## glassy Si0.19C0.42H0.39 (1.984 g/cc)
r2SCAN+rVV10 results
remark: a learned potential made the glass; this method failed its lab check; its conductivities tend to be low
κAF at 100 K: 0.288 W/(m·K)
κAF at 150 K: 0.431 W/(m·K)
κAF at 200 K: 0.536 W/(m·K)
κAF at 250 K: 0.614 W/(m·K)
κAF at 400 K: 0.746 W/(m·K)
κAF at 500 K: 0.790 W/(m·K)